Simulation summary

## DyCuPb (P6<sub>3</sub>mc, No. 186), mobile electrons
HSE06 results
S at carrier concentration 1e+18 cm⁻³ and T = 300 K: -11 uV/K
S at carrier concentration 1e+19 cm⁻³ and T = 300 K: -11 uV/K
S at carrier concentration 1e+20 cm⁻³ and T = 300 K: -11 uV/K
S at carrier concentration 1e+21 cm⁻³ and T = 300 K: -11 uV/K

## ZnGaAsS (R3m, No. 160), holes in the valence band
r²SCAN + SOC results
S at carrier concentration 1e+18 cm⁻³ and T = 300 K: 371 uV/K
S at carrier concentration 1e+19 cm⁻³ and T = 300 K: 192 uV/K
S at carrier concentration 1e+20 cm⁻³ and T = 300 K: 90 uV/K
S at carrier concentration 1e+21 cm⁻³ and T = 300 K: 34 uV/K

## K2PbCr2O8 (R-3m), holes
r²SCAN + SOC results
remark: The holes are so heavy that they may hop rather than move in bands, which the calculation assumes
S at carrier concentration 1e+18 cm⁻³ and T = 300 K: 789 uV/K
S at carrier concentration 1e+19 cm⁻³ and T = 300 K: 590 uV/K
S at carrier concentration 1e+20 cm⁻³ and T = 300 K: 392 uV/K
S at carrier concentration 1e+21 cm⁻³ and T = 300 K: 191 uV/K

## Ba2MgO3 (C2/c), holes
HSE06 + SOC results
S at carrier concentration 1e+18 cm⁻³ and T = 300 K: 678 uV/K
S at carrier concentration 1e+19 cm⁻³ and T = 300 K: 481 uV/K
S at carrier concentration 1e+20 cm⁻³ and T = 300 K: 289 uV/K
S at carrier concentration 1e+21 cm⁻³ and T = 300 K: 128 uV/K

## Sr3GeO (Imma), electrons
r²SCAN + SOC results
remark: The undoped crystal's own electrons and holes change the coefficient by 10 μV/K or more up to 10¹⁸ per cm³ at 600 K and up to 10¹⁹ at 900 K, and the second set's often at heavier doping and lower temperature too. Those values hang on the gap, and on giving electrons and holes the same relaxation time. r2SCAN usually makes a gap too narrow. HSE06 gives these bands a gap of 0.56 eV
S at carrier concentration 1e+18 cm⁻³ and T = 300 K: -370 uV/K
S at carrier concentration 1e+19 cm⁻³ and T = 300 K: -187 uV/K
S at carrier concentration 1e+20 cm⁻³ and T = 300 K: -65 uV/K

## lithium rubidium molybdate (Cc, No. 9), holes in the valence band
r²SCAN + SOC results
remark: The holes are so heavy that they may hop rather than move in bands, which the calculation assumes
S at carrier concentration 1e+18 cm⁻³ and T = 300 K: 753 uV/K
S at carrier concentration 1e+19 cm⁻³ and T = 300 K: 555 uV/K
S at carrier concentration 1e+20 cm⁻³ and T = 300 K: 358 uV/K
S at carrier concentration 1e+21 cm⁻³ and T = 300 K: 165 uV/K

## Li3CuO3 (P42/mnm), electrons
r²SCAN + SOC results
S at carrier concentration 1e+18 cm⁻³ and T = 300 K: -626 uV/K
S at carrier concentration 1e+19 cm⁻³ and T = 300 K: -429 uV/K
S at carrier concentration 1e+20 cm⁻³ and T = 300 K: -237 uV/K
S at carrier concentration 1e+21 cm⁻³ and T = 300 K: -85 uV/K

## orthorhombic yttrium orthocobaltite, mobile electrons
r²SCAN+U + SOC results
S at carrier concentration 1e+18 cm⁻³ and T = 300 K: -659 uV/K
S at carrier concentration 1e+19 cm⁻³ and T = 300 K: -461 uV/K
S at carrier concentration 1e+20 cm⁻³ and T = 300 K: -270 uV/K
S at carrier concentration 1e+21 cm⁻³ and T = 300 K: -121 uV/K

## ordered BiTe<sub>0.5</sub>S<sub>2.5</sub> (Cmcm, No. 63), mobile electrons
r²SCAN + SOC results
remark: The undoped crystal's own electrons and holes change the coefficient by 10 μV/K or more up to 10¹⁹ per cm³ at 600 K and up to 10¹⁹ at 900 K, and the second set's often at heavier doping and lower temperature too. Those values hang on the gap, and on giving electrons and holes the same relaxation time. r2SCAN usually makes a gap too narrow. HSE06 gives these bands a gap of 0.59 eV
S at carrier concentration 1e+18 cm⁻³ and T = 300 K: -461 uV/K
S at carrier concentration 1e+19 cm⁻³ and T = 300 K: -264 uV/K
S at carrier concentration 1e+20 cm⁻³ and T = 300 K: -84 uV/K
S at carrier concentration 1e+21 cm⁻³ and T = 300 K: -8 uV/K

## CaHfGe<sub>2</sub>O<sub>7</sub> (C2, No. 5), holes in the valence band
HSE06 + SOC results
S at carrier concentration 1e+18 cm⁻³ and T = 300 K: 665 uV/K
S at carrier concentration 1e+19 cm⁻³ and T = 300 K: 467 uV/K
S at carrier concentration 1e+20 cm⁻³ and T = 300 K: 276 uV/K
S at carrier concentration 1e+21 cm⁻³ and T = 300 K: 123 uV/K

## PdSnSe3 (C2/m), electrons
HSE06 + SOC results
S at carrier concentration 1e+18 cm⁻³ and T = 300 K: -435 uV/K
S at carrier concentration 1e+19 cm⁻³ and T = 300 K: -243 uV/K
S at carrier concentration 1e+20 cm⁻³ and T = 300 K: -88 uV/K
S at carrier concentration 1e+21 cm⁻³ and T = 300 K: -38 uV/K

## MoO2F2 (Pmc21), holes
r²SCAN + SOC results
S at carrier concentration 1e+18 cm⁻³ and T = 300 K: 640 uV/K
S at carrier concentration 1e+19 cm⁻³ and T = 300 K: 442 uV/K
S at carrier concentration 1e+20 cm⁻³ and T = 300 K: 244 uV/K
S at carrier concentration 1e+21 cm⁻³ and T = 300 K: 59 uV/K

## 4H-zinc monoselenide, holes in the valence band
HSE06 + SOC results
S at carrier concentration 1e+18 cm⁻³ and T = 300 K: 501 uV/K
S at carrier concentration 1e+19 cm⁻³ and T = 300 K: 307 uV/K
S at carrier concentration 1e+20 cm⁻³ and T = 300 K: 131 uV/K
S at carrier concentration 1e+21 cm⁻³ and T = 300 K: 30 uV/K

## Sr<sub>2</sub>OTe (P4/nmm, No. 129), holes in the valence band
HSE06 + SOC results
S at carrier concentration 1e+18 cm⁻³ and T = 300 K: 549 uV/K
S at carrier concentration 1e+19 cm⁻³ and T = 300 K: 351 uV/K
S at carrier concentration 1e+20 cm⁻³ and T = 300 K: 161 uV/K
S at carrier concentration 1e+21 cm⁻³ and T = 300 K: 39 uV/K

## CaCuBi (P63/mmc), holes
r²SCAN + SOC results
remark: The undoped crystal's own electrons and holes change the coefficient by 10 μV/K or more up to 10²⁰ per cm³ at 300 K, up to 10²⁰ at 600 K and up to 10²⁰ at 900 K, and the second set's often at heavier doping and lower temperature too. Those values, of which some even have their sign reversed, hang on the overlap, and on giving electrons and holes the same relaxation time. r2SCAN can close a real gap
S at carrier concentration 1e+18 cm⁻³ and T = 300 K: -39 uV/K
S at carrier concentration 1e+19 cm⁻³ and T = 300 K: -38 uV/K
S at carrier concentration 1e+20 cm⁻³ and T = 300 K: -9 uV/K

## BaInGeF (P4/nmm, No. 129), mobile electrons
HSE06 + SOC results
S at carrier concentration 1e+21 cm⁻³ and T = 300 K: 4 uV/K

## La<sub>5</sub>B<sub>4</sub>N<sub>9</sub> (Pbcm, No. 57), mobile electrons
r²SCAN + SOC results
S at carrier concentration 1e+18 cm⁻³ and T = 300 K: -594 uV/K
S at carrier concentration 1e+19 cm⁻³ and T = 300 K: -397 uV/K
S at carrier concentration 1e+20 cm⁻³ and T = 300 K: -208 uV/K
S at carrier concentration 1e+21 cm⁻³ and T = 300 K: -50 uV/K

## ordered In<sub>0.5</sub>Ga<sub>0.5</sub>F<sub>3</sub> (R-3, No. 148), mobile electrons
HSE06 + SOC results
S at carrier concentration 1e+18 cm⁻³ and T = 300 K: -406 uV/K
S at carrier concentration 1e+19 cm⁻³ and T = 300 K: -215 uV/K
S at carrier concentration 1e+20 cm⁻³ and T = 300 K: -69 uV/K

## SrSeO3 (Pnma), electrons
HSE06 + SOC results
S at carrier concentration 1e+18 cm⁻³ and T = 300 K: -713 uV/K
S at carrier concentration 1e+19 cm⁻³ and T = 300 K: -515 uV/K
S at carrier concentration 1e+20 cm⁻³ and T = 300 K: -317 uV/K
S at carrier concentration 1e+21 cm⁻³ and T = 300 K: -118 uV/K

## MgPSeS<sub>2</sub> (C2/m, No. 12), holes in the valence band
r²SCAN + SOC results
S at carrier concentration 1e+18 cm⁻³ and T = 300 K: 601 uV/K
S at carrier concentration 1e+19 cm⁻³ and T = 300 K: 404 uV/K
S at carrier concentration 1e+20 cm⁻³ and T = 300 K: 217 uV/K
S at carrier concentration 1e+21 cm⁻³ and T = 300 K: 70 uV/K

## C<sub>6</sub>H<sub>4</sub>Ag<sub>2</sub>N<sub>4</sub> (P2<sub>1</sub>/c, No. 14), holes in the valence band
r²SCAN + SOC results
S at carrier concentration 1e+18 cm⁻³ and T = 300 K: 638 uV/K
S at carrier concentration 1e+19 cm⁻³ and T = 300 K: 440 uV/K
S at carrier concentration 1e+20 cm⁻³ and T = 300 K: 248 uV/K
S at carrier concentration 1e+21 cm⁻³ and T = 300 K: 96 uV/K

## InAsSe (Pnma, No. 62), mobile electrons
HSE06 + SOC results
S at carrier concentration 1e+18 cm⁻³ and T = 300 K: -369 uV/K
S at carrier concentration 1e+19 cm⁻³ and T = 300 K: -180 uV/K

## NaCl-type yttrium monobismuthide, mobile electrons
r²SCAN + SOC results
remark: The undoped crystal's own electrons and holes change the coefficient by 10 μV/K or more up to 10²¹ per cm³ at 300 K, up to 10²¹ at 600 K and up to 10²¹ at 900 K, and the second set's often at heavier doping and lower temperature too. Those values hang on the overlap, and on giving electrons and holes the same relaxation time. r2SCAN can close a real gap. HSE06 gives these bands no gap
S at carrier concentration 1e+18 cm⁻³ and T = 300 K: -7 uV/K
S at carrier concentration 1e+19 cm⁻³ and T = 300 K: -7 uV/K
S at carrier concentration 1e+20 cm⁻³ and T = 300 K: -7 uV/K
S at carrier concentration 1e+21 cm⁻³ and T = 300 K: -9 uV/K

## LuBiO<sub>3</sub> (C2/c, No. 15), mobile electrons
r²SCAN + SOC results
S at carrier concentration 1e+18 cm⁻³ and T = 300 K: -460 uV/K
S at carrier concentration 1e+19 cm⁻³ and T = 300 K: -266 uV/K
S at carrier concentration 1e+20 cm⁻³ and T = 300 K: -103 uV/K
S at carrier concentration 1e+21 cm⁻³ and T = 300 K: -44 uV/K